1. BaBe2Ge2O7 (space group Pmn21): r2SCAN with spin–orbit coupling valence spin splitting 6 meV, conduction spin splitting 0.00 meV
2. BrIMoO2 (space group Cc): r2SCAN with spin–orbit coupling valence spin splitting 4 meV, valence spin splitting coefficient α 0.18 eV Å, conduction spin splitting 42 meV
3. InO5RhSr2 (space group Cmc21): r2SCAN with spin–orbit coupling valence spin splitting 0.00 meV, valence spin splitting coefficient α 0.05 eV Å, conduction spin splitting 0.00 meV
4. Cl5CsTi (space group Imm2): r2SCAN with spin–orbit coupling valence spin splitting 0.00 meV, conduction spin splitting 2 meV
5. ThS3 (space group P21/m): r2SCAN with spin–orbit coupling valence spin splitting 0.00 meV, valence spin splitting coefficient α 0.00 eV Å, conduction spin splitting 0.00 meV, conduction spin splitting coefficient α 0.00 eV Å
6. Ba2GeSe2Te2 (space group P21/m): r2SCAN with spin–orbit coupling valence spin splitting 0.00 meV, valence spin splitting coefficient α 0.00 eV Å, conduction spin splitting 0.00 meV, conduction spin splitting coefficient α 0.00 eV Å
7. BiInV2O8 (space group P-3m1): r2SCAN with spin–orbit coupling valence spin splitting 0.00 meV, valence spin splitting coefficient α 0.00 eV Å, conduction spin splitting 0.00 meV, conduction spin splitting coefficient α 0.00 eV Å
8. AuO2Y (space group R-3m): r2SCAN with spin–orbit coupling valence spin splitting 0.00 meV, valence spin splitting coefficient α 0.00 eV Å, conduction spin splitting 0.00 meV, conduction spin splitting coefficient α 0.00 eV Å
9. BiCa2CdP (space group Cmc21): r2SCAN with spin–orbit coupling valence spin splitting 35 meV, valence spin splitting coefficient α 0.90 eV Å, conduction spin splitting 18 meV, conduction spin splitting coefficient α 0.60 eV Å
10. ordered Hf0.5Zr0.5O2 (space group P4/nbm): r2SCAN with spin–orbit coupling valence spin splitting 0.00 meV, valence spin splitting coefficient α 0.00 eV Å, conduction spin splitting 0.00 meV, conduction spin splitting coefficient α 0.00 eV Å
11. YF3 (space group P63/m): r2SCAN with spin–orbit coupling valence spin splitting 0.00 meV, valence spin splitting coefficient α 0.00 eV Å, conduction spin splitting 0.00 meV, conduction spin splitting coefficient α 0.00 eV Å
12. Cl6Cs2GaNa (space group P-3m1): r2SCAN with spin–orbit coupling valence spin splitting 0.00 meV, valence spin splitting coefficient α 0.00 eV Å, conduction spin splitting 0.00 meV, conduction spin splitting coefficient α 0.00 eV Å